| compound | space group | functional | unit cell volume (Z = 1) [Å³] |
|---|---|---|---|
| C16H12N8Se2 | P-1 | HSE06+D3 | 412.6 |